Calculated properties

r2SCAN+SOC run on Al4PAsSb2 (space group Cm) finished: unit cell volume (16 atoms) = 406.4 Å³